{"formula": "YNbGa", "sg": "P4/nmm", "xc": "r²SCAN", "main component Vzz of the EFG tensor at Ga [×10²¹ V/m²]": -1.79, "Ga quadrupolar asymmetry parameter ηQ": 0.00, "magnitude of the Ga quadrupole coupling constant [MHz]": 7.41, "highest-frequency Ga NQR line [MHz]": 3.70}
{"formula": "KTa0.75Nb0.25O3/lanthanum scandate heterostructure, (001) orientation, at the in-plane lattice constant of LaScO3", "xc": "a dielectric-dependent hybrid+SOC", "valence band discontinuity ΔEv (positive if higher in KTa0.75Nb0.25O3) [eV]": 0.152, "computed Eg(KTa0.75Nb0.25O3) [eV]": 3.325, "computed Eg(LaScO3) [eV]": 6.168}
{"formula": "MgPt9Ti2", "sg": "P4/mmm, No. 123", "xc": "GGA-PBEsol", "frequency of the lowest Γ-point optical mode (negative values denote imaginary frequencies) [cm⁻¹]": 67.06}
{"formula": "CoMoO3(SeO3)·H2O", "sg": "P-1", "xc": "r²SCAN+U shifted to the HSE06 gap", "RI at 589 nm (vibration direction 45° from a)": 2.01, "n(589 nm) at 51° from c": 2.18, "refractive index for 589 nm light polarised at an angle of 40° to the b-axis": 2.28}
{"formula": "amorphous Al2O3-doped SiO2 (22 mol% Al2O3)", "xc": "r²SCAN+rVV10", "remark": "a learned potential made the glass; this method failed its lab check; its conductivities tend to be low", "AF thermal conductivity at 600 K [W/mK]": 1.12}
{"formula": "Ga2Ir3Ti", "sg": "Cmmm, No. 65", "xc": "r²SCAN", "computed band gap Eg [eV]": 0.00}
{"formula": "MnO4Ta", "sg": "P2/c, No. 13", "case": "(011) surface, top layer O, then Mn", "xc": "r²SCAN+U", "E_surf [J/m^2]": 1.12}
{"formula": "NTiZnZr", "sg": "Cmcm, No. 63", "xc": "r²SCAN", "main component Vzz of the EFG tensor at Zr [×10²¹ V/m²]": 8.09, "Zr quadrupolar asymmetry parameter ηQ": 0.95, "magnitude of the Zr quadrupole coupling constant [MHz]": 34.4, "highest-frequency Zr NQR line [MHz]": 9.18, "main component Vzz of the EFG tensor at Ti [×10²¹ V/m²]": -2.47, "Ti quadrupolar asymmetry parameter ηQ": 0.62}
{"formula": "AsBa2InO6", "sg": "Fm-3m, No. 225", "xc": "HISS+SOC", "computed direct gap Eg,dir [eV]": 3.020}
{"formula": "CuLa3S7Si", "sg": "P63, No. 173", "case": "chlorine on the sulfur site (site 3 of 3), 1 out of 28", "xc": "r²SCAN", "energy of substitution [eV]": 1.01}
{"formula": "Tl3La2HoTe6", "sg": "C2/m", "xc": "r²SCAN+rVV10 shifted to the HSE06 gap", "long-wavelength refractive index": 2.93, "ε∞": 8.56, "RI at 589 nm": 3.37, "birefringence in the long-wavelength limit": 0.024, "birefringence Δn at 589 nm": 0.010, "E_onset (direct absorption, α = 1/μm) [eV]": 2.37}
{"formula": "hcp Al", "case": "(0001) surface, top layer Al, then Al", "xc": "r²SCAN", "Δz of surface Al (positive away from the slab center) [angstrom]": 0.07}
{"formula": "Ag2Sr", "sg": "Imma, No. 74", "case": "(011) surface, top layer SrAg, then Ag", "xc": "r²SCAN", "half the trace of the surface stress tensor (tensile positive) [N/m]": 0.3}
{"formula": "Se3Ta2", "sg": "P21/m, No. 11", "xc": "r²SCAN", "dω/dP of the highest-frequency phonon [cm-1/GPa]": 3.1, "−∂ln ν/∂ln V for the topmost phonon mode": 0.71, "minimum mode Grüneisen parameter for frequencies at or above 50 cm-1": 0.35, "B0 [GPa]": 65}
{"formula": "Fe3GeZr2", "sg": "P63/mmc, No. 194", "xc": "r²SCAN, with independent particles", "365 nm k value of the film": 2.75, "refractive index n of the film at 365 nm": 2.45}
{"formula": "CeCs2Cu2Se4", "sg": "C2/m, No. 12", "xc": "r²SCAN+rVV10", "m*_DOS (electrons) [m0]": 22, "effective DOS Nc (T = 300 K) [cm⁻³]": 2.6e+21, "energy of the next conduction band above the lowest one [eV]": 0.00, "hole mass [m0]": 1.4, "mdh* [m0]": 4.3, "valence-band effective DOS at 300 K [cm⁻³]": 2.3e+20}
{"formula": "NaO4V2", "sg": "C2/c, No. 15", "xc": "MS2", "remark": "in its own antiferromagnetic order", "net spin moment [Bohr magnetons per atom]": 0.00}
{"formula": "Sr8Au2Zn", "sg": "C2/m", "xc": "r²SCAN", "net μ_spin (SOC) [μB per formula unit]": 0.24}
{"formula": "HfMo2N2V", "sg": "Amm2, No. 38", "case": "same cell size and shape as TiVMo2N2", "xc": "PBEsol+DMFT", "maximum PM-phase persistent d-shell moment [μB]": 0.141, "largest instantaneous d-shell moment m_inst [μB]": 1.744, "quasiparticle mass renormalization": 1.175}
{"formula": "HLa2N3Ti", "sg": "Immm, No. 71", "xc": "HSE", "computed band gap Eg [eV]": 0.88}
{"formula": "Cu16Mg6Si7", "sg": "Fm-3m, No. 225", "xc": "r²SCAN", "stiffness matrix element C11 [GPa]": 195, "stiffness matrix element C12 [GPa]": 86.6, "stiffness matrix element C44 [GPa]": 72.9}
{"formula": "Mn3O7Zn", "sg": "R-3, No. 148", "case": "silver on the zinc site, 1 out of 4", "xc": "HSE", "remark": "not the ground state", "computed largest eigenvalue gap in the neighborhood of the Fermi level [eV]": 1.706, "computed energy separation between the highest filled and lowest empty states [eV]": 1.110, "total spin magnetic moment of the cell [μB]": 35, "largest local magnetic moment (spin contribution) [μB]": 2.999}
{"formula": "YBeAl", "sg": "P-6m2", "xc": "r²SCAN", "formation energy per atom [eV atom⁻¹]": -0.30}
{"formula": "GaIrNi", "sg": "P3m1, No. 156", "xc": "r²SCAN", "remark": "metallic, and in good metals electrons carry most of the heat", "Pugh's ratio B/G": 4.48, "longitudinal sound velocity [km s⁻¹]": 4.67, "shear-wave speed cs [km s⁻¹]": 1.94, "average acoustic velocity [km s⁻¹]": 2.19, "Debye temp. [K]": 279, "minimum phonon thermal conductivity [W/mK]": 0.87}
{"formula": "Cs3Cu8Se6", "sg": "C2/m, No. 12", "xc": "r²SCAN", "Re εr at 633 nm wavelength": 8.1, "imaginary dielectric function ε2(633 nm)": 2.5}
{"formula": "Zr3AlN(001) (Cmcm) deposited on barium zirconate (110) (Pm-3m)", "xc": "r²SCAN+rVV10", "minimum atom–atom distance between film and substrate [angstrom]": 2.01, "dipole-induced potential shift at the interface [eV]": 1.01}
{"formula": "Se2TeY2", "sg": "Immm, No. 71", "xc": "PBEsol, with the gap widened to HSE06's", "high-frequency dielectric constant with the band gap corrected to the HSE06 value": 7.3, "total (electronic + ionic) dielectric constant with the gap shifted to that of HSE06": 16.4}
{"formula": "a-Hf0.8Si0.2OxNy (N/(N+O) = 0.48)", "xc": "r²SCAN+rVV10", "remark": "a learned potential made the glass", "minimum thermal conductivity κ_min at 300 K from the Cahill model [W/mK]": 0.94, "Cahill minimum lattice thermal conductivity κ_min at high temperature [W/mK]": 1.0, "speed of sound (longitudinal) [km s⁻¹]": 4.96, "transverse elastic wave velocity [km s⁻¹]": 2.59}
{"formula": "Zr4AgGa", "sg": "I422", "case": "-2.4% uniaxial strain along [100], other dimensions held", "xc": "MACE-MPA-0 (machine-learned potential)", "frequency of the lowest Γ-point optical mode (negative values denote imaginary frequencies) [cm⁻¹]": 57.55}
{"formula": "Au3Br4Cs8", "sg": "C2/m, No. 12", "xc": "r²SCAN+rVV10 shifted to the HSE06 gap", "long-wavelength refractive index": 2.26, "ε∞": 5.13, "RI at 589 nm": 1.81}
{"formula": "B4NP2Sb", "sg": "P3m1, No. 156", "xc": "MS-PBEl", "formation energy per atom [eV atom⁻¹]": 0.17}
{"formula": "MoPd2", "sg": "I4/mmm, No. 139", "case": "same cell size and shape as TaPd2", "xc": "LDA", "density of electronic states g(E) within roughly 0.2 eV on either side of the Fermi level [states/eV per atom]": 0.971, "mean carrier speed at the Fermi energy [10⁵ m/s]": 1.886}